Simulation summary

optB86b-vdW predicts that ScInTe3 [Cmc21] has a volume of the unit cell (20 atoms) of 653.0 Å³. HSE06+D3(BJ) predicts that hexagonal TiSe<sub>2</sub> (titanium selenide) [P6<sub>3</sub>mc, hexagonal] has a volume of the unit cell of 123.7 Å³, a number of atoms in the cell of 6 and a volume per atom of 20.62 Å³. r²SCAN predicts that rhombohedral Al1 P1 S1 Zn1 [R3m, rhombohedral] has a volume of the unit cell (hexagonal axes, 12 atoms) of 244.4 Å³. PET-OMat-S (machine-learned potential) predicts that tetragonal MgCdNi<sub>4</sub>O<sub>8</sub> (magnesium cadmium nickel oxide) [I-4m2, tetragonal] has a volume of the unit cell of 305.3 Å³ and a number of formula units Z of 2.